Computed values

Task: estimate the vdW-DF-C09 result for ordered TaMoS3.5Te0.5 [P3m1, No. 156] (+1% axial strain in the [1-100] direction).
Answer: near-Fermi-level density of states (DOS, window half-width ≈ 0.4 eV) 0.362 states/eV per atom